LAK gives zircon-type gadolinium vanadate a conventional cell volume of 337.2 Å³, a number of formula units Z of 4 and a volume per atom of 14.05 Å³.

PBEsol gives Nb2VCN2 in Amm2 a unit cell volume of 121.6 Å³ and a number of atoms in the cell of 12.

PBE+D3(BJ) predicts that WMoN2Br2 in P-6m2 has a volume of the unit cell (6 atoms) of 86.85 Å³.

PBE+D3(BJ) predicts that WMoS3Se in P3m1 has a conventional cell volume (6 atoms) of 107.4 Å³.

r²SCAN gives TaFeAs in P-62m (remark: doubtful: it relaxed to a cell whose proportions differ from the given one's by over 8%) a volume of the conventional unit cell of 129.5 Å³ and a number of atoms in the cell of 9.

PBEsol predicts that TiNb in Pmmn has a unit-cell volume (8 atoms) of 135.8 Å³.

r²SCAN predicts that Au2CuPS4 in I-4 has a volume of the conventional unit cell of 313.0 Å³ and a number of atoms in the cell of 16.

AM05 predicts that cubic BaTiO3 in Pm-3m has a volume of the unit cell (Z = 1) of 63.25 Å³.

r2SCAN+rVV10 predicts that AgTe3I in Pmna has a cell volume V (Z = 4) of 682.2 Å³.

r2SCAN+rVV10 gives MgB3O3(OH)5·5H2O in P-1 a unit cell volume (64 atoms) of 480.0 Å³ and a volume per atom of 7.500 Å³.

r2SCAN+rVV10 gives NbTeI3 in P2/c a unit cell volume (20 atoms) of 714.4 Å³ and a volume per atom of 35.72 Å³.

r²SCAN gives BaBi15Ti12O48 in P1 a unit cell volume of 987.2 Å³, a number of formula units Z of 1 and a volume per atom of 12.99 Å³.

r²SCAN predicts that Zn2InSbO6 in R3 has a volume of the unit cell (hexagonal axes) of 339.9 Å³ and a number of formula units Z of 3.

GFN1-xTB (tight binding) gives Ga2Al2NAs3 in P-4m2 a volume of the unit cell (Z = 1) of 156.6 Å³.

r²SCAN gives In2Ga2AlAs5 in I-4m2 a unit cell volume of 499.0 Å³, a number of formula units Z of 2 and a volume per atom of 24.95 Å³.

PET-OMAD-S (machine-learned potential) predicts that Al2PAs in Pmm2 has a cell volume of 259.6 Å³ and a number of formula units Z of 3.

PET-OMat-S (machine-learned potential) gives TaV3Pd4 in I4mm a cell volume V of 240.2 Å³, a number of formula units Z of 2 and a volume per atom of 15.01 Å³.

HSE06 gives LaCu3Al2 in P6/mmm a unit cell volume of 104.1 Å³ and a number of formula units Z of 1.

r2SCANh predicts that Ag2In2Te3Se in C2 has a volume of the unit cell of 517.6 Å³ and a number of formula units Z of 2.

rev-vdW-DF2 gives gallium monoiodide (GaI) in Cmcm a volume of the conventional unit cell (Z = 4) of 258.2 Å³.

r²SCAN gives In2SiS4 in C2/m a cell volume of 300.2 Å³ and a number of formula units Z of 2.

PBEsol gives Sc3ZnS in Cmcm a unit cell volume (Z = 4) of 387.4 Å³.

r²SCAN predicts that Li2B2Se5 in C2/c has a unit-cell volume (Z = 4) of 669.6 Å³.

r²SCAN gives HgIn4P4S in R3m a cell volume (hexagonal axes) of 773.1 Å³ and a number of formula units Z of 3.